Q: What does r2SCAN give for Fe1 Rh6 Ti1 (No. 123)?
A: The cell volume V (Z = 1) is 109.7 Å³.

Task: estimate the r2SCAN result for CaHf3N4 (Pm-3m).
Answer: cell volume V 96.00 Å³ and number of atoms in the cell 8

Task: estimate the PET-OMat-S (machine-learned potential) result for Hf1 Na2 O4 V1 (No. 123).
Answer: cell volume V (Z = 1) 87.28 Å³ and volume per atom 10.91 Å³

Task: estimate the PBE+U result for Co1 Ge1 Ni1 O4 (No. 12).
Answer: cell volume V (Z = 8) 594.7 Å³

Task: estimate the r2SCAN result for F6 K2 Na1 Rh1 (No. 225).
Answer: cell volume V (Z = 4) 578.0 Å³ and volume per atom 14.45 Å³

Task: estimate the PBEsol result for B1 Ga2 Pd3 Ti3 (No. 38).
Answer: cell volume V (Z = 2) 251.9 Å³

Task: estimate the PBEsol result for Al3 As1 Sb2 (No. 156).
Answer: cell volume V (6 atoms) 162.9 Å³

Q: What does rVV10 give for Br1 Fe1 N3 O3 (No. 186)?
A: The cell volume V is 280.8 Å³ and the number of formula units Z is 2.